Simulation summary

orthorhombic CoRhNiAg [Cmm2, No. 35], using the RuRhNiAg cell parameters
functional: r²SCAN
net spin moment: 0.85 μ_B/atom